Computed values

We ran DFT-r2SCAN on LaPd4Cu (P-6m2) and found that its width of the hyperbolic frequency range is 0.00 eV and its average interband ε₂ between 800 and 2500 nm is 29.
We ran DFT-r2SCAN on CsK₂LiH₄ (Cmcm, no. 63) and found that its size of the K NMR quadrupolar coupling CQ is 1.14 MHz, its maximum potassium nuclear quadrupole resonance (NQR) frequency is 0.631 MHz, its EFG Vzz (Li) is -0.143 ×10²¹ V/m², its EFG asymmetry parameter η at the Li site is 0.39, its size of the Li NMR quadrupolar coupling CQ is 0.138 MHz and its maximum lithium nuclear quadrupole resonance (NQR) frequency is 0.071 MHz.
When holes in Zr2TiNi4Sb4 (I-42m) is calculated with r²SCAN + spin-orbit coupling (remark: The undoped crystal's own electrons and holes change the coefficient by 10 μV/K or more up to 10¹⁸ per cm³ at 600 K and up to 10¹⁹ at 900 K, and the second set's often at heavier doping and lower temperature too. Those values, of which some even have their sign reversed, hang on the gap, and on giving electrons and holes the same relaxation time. HSE06 gives these bands a gap of 0.69 eV), the maximum power factor divided by relaxation time at room temperature is 11 ×10¹⁰ W/(m K² s), the maximum power factor divided by relaxation time at 600 K is 30 ×10¹⁰ W/(m K² s) and the maximum power factor divided by relaxation time at 900 K is 44 ×10¹⁰ W/(m K² s).
When a V₂AlC(0001)/Ca₂Al₂O₅(010) stack is calculated with r²SCAN+rVV10 (remark: this method failed a lab check: work of separation), the work of separation per unit area is 2.35 J m⁻².
When NaCa₂ (P3̄m1, no. 164) is calculated with DFT-r2SCAN, the heat of formation is 0.04 eV per atom.
We ran DFT-r2SCAN on Sc₁₂Ni₆Pd (Im3̄, no. 204) and found that its spontaneous magnetization is 0.12 T and its spin polarisation P(EF) is -29 %.
When HfTa3 (Fm-3m) is calculated with SevenNet-l3i5 (machine-learned potential), the heat of formation is 0.09 eV per atom.
We ran DFT-r2SCAN on HfZr₃Bi₂P₂ (P3m1, no. 156) and found that its wavelength of the dip in reflectivity is 480 nm and its reflectance at the local minimum of the reflection spectrum is 45 %.
When PNCl2 (Cmc21) is calculated with HSE06+D3, the electron effective mass m* is 1.68 m0.
When ScRuSi (P-62m) is calculated with DFT-r2SCAN, the heat of formation is -0.97 eV per atom.
When KP (P2₁2₁2₁, no. 19) is calculated with DFT-r2SCAN (remark: no self-trapped carrier was found), the self-trapping energy of the hole polaron is 0.00 eV.
When BiMg2MnO6 (R3) is calculated with DFT-r2SCAN, the spontaneous magnetization is 0.21 T.